Calculated properties

## TlGeF2Br in P-1, neutral Br vacancy, 30-atom cell
LDA results
net spin magnetic moment per cell: 1 Bohr magnetons
largest local spin magnetic moment μ$_{spin}$: 0.654 Bohr magnetons

## moissanite-6H (carborundum), $\mathrm{Ni_{Si}}$ defect (site 3 of 3), 1 in 24
PBEsol results
remark: doubtful: the moment doesn't fit the electron count, so bands are partly filled on this k-mesh
net spin magnetic moment per cell: 0.875 Bohr magnetons
largest local spin magnetic moment μ$_{spin}$: 0.382 Bohr magnetons

## Co$_3$Cu in P-6m2, $\mathrm{Al_{Co}}$ defect (site 2 of 4), 4.17% Al
PBEsol results
remark: doubtful: the k-mesh, or the interpolation on it, may be too coarse
net spin magnetic moment per cell: 34.95 Bohr magnetons

## CaY$_2$O$_4$ in Fd-3m, vanadium replacing Y, 1 in 16
r²SCAN results
net spin magnetic moment per cell: 2 Bohr magnetons
largest local spin magnetic moment μ$_{spin}$: 1.698 Bohr magnetons

## In$_5$AlN$_5$As in P3m1, $\mathrm{Zn_{Al}}$ defect, 1 in 4
r2SCAN+rVV10 results
remark: doubtful: the moment doesn't fit the electron count, so bands are partly filled on this k-mesh
net spin magnetic moment per cell: 0.553 Bohr magnetons
largest local spin magnetic moment μ$_{spin}$: 0.029 Bohr magnetons

## NiZnGeO4 in Cmcm, S substituting for O (2-fold site), 1 in 16
TM results
remark: not the ground state
net spin magnetic moment per cell: 8 Bohr magnetons
largest local spin magnetic moment μ$_{spin}$: 1.662 Bohr magnetons